Computed values

According to HISS, a Si_{B} center in a sheet of UB2O6 (1 in every 6 substituted) has a theoretical widest gap near the Fermi level of 2.314 eV, a theoretical gap between filled and empty levels of 0.774 eV, a net spin moment of the cell of 1 μB and a largest spin moment on one atom of 0.693 μB. According to vdW-DF-cx, H6PNO4 (I-42d) has a theoretical widest gap near the Fermi level of 5.910 eV and a theoretical gap between filled and empty levels of 5.910 eV. In experiments on it, the optical gap is 6.8 eV (approximate one-photon absorption edge).